{"compound": "amorphous Si18.2B16.4Al1.8O63.6", "method": "r2SCAN+rVV10", "remark": "a learned potential made the glass; the cells have voids", "lattice vibrational entropy at 300 K [k_B per atom]": 1.66, "zero-point energy [meV atom⁻¹]": 115}
{"compound": "Ni2 P2 Tb1", "space_group": "I4/mmm", "method": "r2SCAN", "hull distance [meV atom⁻¹]": 0.0, "D(EF) [per eV per atom]": 0.31, "bare Sommerfeld coefficient [mJ/(mol K²)]": 3.65, "ρ_calc [g/cm³]": 8.05}
{"compound": "C5 Hf4 Nb1", "space_group": "R-3m", "method": "r2SCAN", "hull distance [meV atom⁻¹]": 7, "cohesive energy of the solid [eV atom⁻¹]": 8.00, "D(EF) [per eV per atom]": 0.21, "bare Sommerfeld coefficient [mJ/(mol K²)]": 5.0, "ρ_calc [g/cm³]": 11.78, "heat of formation with spin-orbit effects included [eV atom⁻¹]": -1.005}
{"compound": "NiGa with Pb on 2 of 10 Ga sites", "method": "r2SCAN", "remark": "it fails the test of stability", "volume change relative to the constituent elements [%]": -16.11, "ΔHf [eV/atom]": -0.1552, "energy above the convex hull of competing phases [eV/atom]": 0.1917}
{"compound": "Au1 C5 Hf7", "space_group": "Cmcm", "method": "r2SCAN", "hull distance [meV atom⁻¹]": 0.0, "cohesive energy of the solid [eV atom⁻¹]": 7.59, "D(EF) [per eV per atom]": 0.26, "bare Sommerfeld coefficient [mJ/(mol K²)]": 7.9, "ρ_calc [g/cm³]": 13.35, "heat of formation with spin-orbit effects included [eV atom⁻¹]": -0.985}
{"compound": "S3 Sr1 Ta1", "space_group": "Pnma", "method": "r2SCAN", "hull distance [meV atom⁻¹]": 104, "cohesive energy of the solid [eV atom⁻¹]": 5.36, "D(EF) [per eV per atom]": 0.19, "bare Sommerfeld coefficient [mJ/(mol K²)]": 2.20, "ρ_calc [g/cm³]": 5.70, "heat of formation with spin-orbit effects included [eV atom⁻¹]": -1.633}
{"compound": "B1 Ni1 Ta1", "space_group": "Pmmn", "method": "r2SCAN+DMFT at 600 K with a fixed double counting", "minimum of the magnetic-ion character at the VBM and at the CBM (DMFT, 0 if gapless or if the gap is set by a wide band) [%]": 0.00, "electronic heat capacity coefficient by DMFT [mJ/(mol K²)]": 2.7}
{"compound": "Ta6 V1 W1", "space_group": "Cmmm", "method": "r2SCAN", "hull distance [meV atom⁻¹]": 58, "cohesive energy of the solid [eV atom⁻¹]": 7.56, "D(EF) [per eV per atom]": 1.00, "bare Sommerfeld coefficient [mJ/(mol K²)]": 18.80, "ρ_calc [g/cm³]": 15.83, "heat of formation with spin-orbit effects included [eV atom⁻¹]": -0.009}